{"compound": "TeSeO₄", "space_group": "Ima2, #46", "method": "MACE-MPA-0 (machine-learned potential)", "heat of formation [eV per atom]": -1.07}
{"compound": "PbS2", "space_group": "Fd-3m", "system": "temperature: 300", "method": "Boltzmann equation in PET-MAD, on a structure that the potential relaxed and DFT didn't", "average lattice thermal conductivity at 300 K from the Boltzmann transport equation with a machine-learned potential [W/m·K]": 2.87, "largest principal value of the lattice thermal conductivity tensor at 300 K (machine learning interatomic potential, phonon BTE) [W/m·K]": 2.87, "MLIP-BTE phonon thermal conductivity at 300 K, minimised over all directions [W/m·K]": 2.87, "ratio of maximum to minimum directional lattice thermal conductivity at 300 K from the Boltzmann transport equation with a machine learning interatomic potential": 1.00, "orientation-averaged phonon thermal conductivity at 300 K excluding phonon-isotope scattering (BTE with MLIP force constants) [W/m·K]": 2.88, "MLIP-BTE average phonon linewidth normalized by frequency at 300 K [%]": 3.65}
{"compound": "LuMgNO", "space_group": "P4/mmm", "system": "+1% biaxial strain in the (110) plane", "method": "rev-vdW-DF2", "E_strained − E_unstrained [meV per atom]": 2.809, "mean biaxial stress (tension positive) [GPa]": 3.580}
{"compound": "ZrSeTe", "space_group": "I212121", "system": "+0.5% uniaxial strain along [010]", "method": "DFT (PBEsol)", "photon energy at which the absorption coefficient reaches 10 μm⁻¹ [eV]": 1.550, "reflectivity at 589 nm [%]": 38.10, "refractive index at 589 nm": 3.760, "589 nm extinction coefficient": 1.281, "refractive index at 193 nm": 1.482, "193 nm extinction coefficient": 1.250}